{"compound": "amorphous Si0.56Ca0.44O1.56", "method": "r²SCAN", "remark": "a learned potential made the glass", "static relative permittivity": 7.508}
{"compound": "La2O2ICl", "space_group": "P4mm", "method": "r²SCAN", "in-plane electron effective mass m*_ab [mₑ]": 0.77, "effective mass of electrons along the crystallographic c axis [mₑ]": 3.0}
{"compound": "NH4LiBeF4", "space_group": "Pna21, orthorhombic", "method": "r²SCAN", "effective mass of electrons [mₑ]": 0.66}
{"compound": "Al5MnAg8K2F28", "space_group": "P2/m, monoclinic", "method": "r2SCAN+rVV10", "bulk modulus [GPa]": 61}
{"compound": "Ni3ScSr2As4", "space_group": "P-4m2, tetragonal", "method": "r²SCAN", "unscreened Drude plasma frequency ħω_p [eV]": 2.73, "smallest principal Drude plasma energy ħω_p [eV]": 1.09, "lowest volume plasmon energy E_p [eV]": 15.20, "solar absorptance at zero transmittance [%]": 56, "visible light transmission (VLT) through a 10 nm film [%]": 42, "width of the hyperbolic region [eV]": 0.00}
{"compound": "Ga6NP3As2", "space_group": "Pm", "method": "GFN1-xTB (tight binding)", "lowest zone-center optical phonon frequency (negative if imaginary) [1/cm]": 52.06}
{"compound": "SnMgP2", "space_group": "I-42d, tetragonal", "system": "start: r²SCAN", "method": "G₀W₀@r2SCAN", "min. E_g^dir (G0W0, r2SCAN start) [eV]": 2.29, "E_g,dir − E_g (G0W0 on r2SCAN) [eV]": 0.00}
{"compound": "Ga16Co3Er4", "space_group": "P4/mmm, tetragonal", "method": "r²SCAN", "CIELAB lightness L*": 80, "a* coordinate in CIELAB color space": 0.00, "CIELAB b* (+ yellow, − blue)": 0.00, "colour coordinate C* (CIELAB)": 0.00}
{"compound": "C9H10BrNO", "space_group": "Cc, monoclinic", "method": "r2SCAN+rVV10 shifted to the HSE06 gap", "RI (long-wavelength limit)": 1.78, "ion-clamped dielectric constant": 3.16, "index of refraction at 589 nm": 1.83, "optical birefringence (λ → ∞)": 0.437, "optical anisotropy Δn (589 nm)": 0.518, "Abbe number": 18}
{"compound": "GaSBr", "space_group": "Pca21, orthorhombic", "method": "r2SCAN+rVV10", "valence-band density-of-states effective mass [mₑ]": 4.2, "effective valence band density of states (300 K) [cm⁻³]": 2.2e+20, "VB1–VB2 splitting [eV]": 0.01}
{"compound": "CoSr2BaO5", "space_group": "I4/mcm, tetragonal", "method": "r2SCAN+U", "m_h* (ab plane) [mₑ]": 23, "m_h* along c [mₑ]": 0.49}
{"compound": "MgCo2(PO4)2", "space_group": "P21/c", "system": "at 300 K", "method": "r2SCAN+U", "phonon frequency below which 50% of the heat is carried [1/cm]": 68, "phonon frequency below which 90% of the heat is carried [1/cm]": 167}
{"compound": "MgVSn4", "space_group": "I4/mcm", "method": "r²SCAN", "remark": "metallic, and in good metals electrons carry most of the heat", "bulk/shear modulus ratio": 1.85, "compressional wave velocity [km s⁻¹]": 4.04, "transverse speed of sound [km s⁻¹]": 2.26, "mean sound speed [km s⁻¹]": 2.52, "θ_D [K]": 264, "minimal lattice thermal conductivity (k_min) [W m-1 K-1]": 0.59}
{"compound": "Al4PdGe", "space_group": "I41/amd, tetragonal", "method": "r²SCAN", "interband part of Im ε(ω) at a photon energy of 3 eV": 23, "interband part of Im ε(ω) at a photon energy of 5 eV": 6.5}
{"compound": "amorphous Co0.79Si0.1B0.11", "method": "r²SCAN", "remark": "a learned potential made the glass", "harmonic heat capacity at 100 K [J g⁻¹ K⁻¹]": 0.226, "harmonic heat capacity at 150 K [J g⁻¹ K⁻¹]": 0.321, "harmonic heat capacity at 200 K [J g⁻¹ K⁻¹]": 0.376, "harmonic heat capacity at 250 K [J g⁻¹ K⁻¹]": 0.410, "harmonic heat capacity at 300 K [J g⁻¹ K⁻¹]": 0.432, "harmonic heat capacity at 400 K [J g⁻¹ K⁻¹]": 0.456}
{"compound": "InSb4Te7", "space_group": "P-3m1", "method": "r2SCAN+rVV10", "atomic volume [Å³ per atom]": 32}
{"compound": "V2GeC MAX phase", "method": "r²SCAN", "mean Bader basin volume V_Bader of V [Å³]": 8.9, "mean Bader basin volume V_Bader of Ge [Å³]": 18.2, "mean Bader basin volume V_Bader of C [Å³]": 10.8}
{"compound": "GaI2", "space_group": "C2/m", "system": "neutral Ga vacancy, 24-atom cell", "method": "HSE06+D3(BJ)", "remark": "doubtful", "total spin moment per cell [μB]": 1}
{"compound": "In7Zn4La3", "space_group": "C2/m, monoclinic", "method": "r²SCAN", "CIELAB lightness L*": 82, "a* coordinate in CIELAB color space": 1, "CIELAB b* (+ yellow, − blue)": 1, "colour coordinate C* (CIELAB)": 2}
{"compound": "Y6C2ON2", "space_group": "C2/m", "method": "r²SCAN", "shortest Y–O distance [angstrom]": 2.35, "shortest Y–C distance [angstrom]": 2.40, "shortest Y–N distance [angstrom]": 2.43}
{"compound": "Ca2TiRuO6", "space_group": "P21/c", "method": "r²SCAN", "absolute value of the nuclear quadrupole coupling constant of titanium [MHz]": 4.15, "highest pure quadrupole resonance frequency of titanium [MHz]": 0.845, "main component V_zz of the EFG tensor at Ru [×10²¹ V/m²]": -2.58, "η of the EFG at Ru": 0.26, "absolute value of the nuclear quadrupole coupling constant of ruthenium [MHz]": 28.7, "highest pure quadrupole resonance frequency of ruthenium [MHz]": 8.50}
{"compound": "BaTeS3", "space_group": "Pnma, orthorhombic", "method": "HSE06", "calculated band-gap energy [eV]": 2.7}
{"compound": "amorphous W0.55Ir0.4Au0.05", "method": "r²SCAN", "remark": "a learned potential made the glass; this method failed its lab check", "total thermal conductivity at 300 K [W m-1 K-1]": 5.09, "electron thermal conductivity at 300 K [W m-1 K-1]": 4.48, "κ_ph at 300 K [W m-1 K-1]": 0.60}
{"compound": "MoW3Hg2Se6S2", "space_group": "P-3m1, trigonal", "system": "temperature: 600, bands: hse06", "method": "Boltzmann transport with scattering in proportion to the density of states (r2SCAN's bands fitted to HSE06's, with spin-orbit coupling)", "Seebeck coefficient α (no doping, 600 K, 1/τ ∝ DOS) [uV/K]": 298}